First-principles data

## TiGe (Pnma, no. 62), elements: metals
r2SCAN results
lowest E_f (antisite pair): 4.43 eV

## CaNi5 (Cmcm, no. 63)
r2SCAN results
remark: another defect is cheaper
lowest E_f (antisite pair): 2.55 eV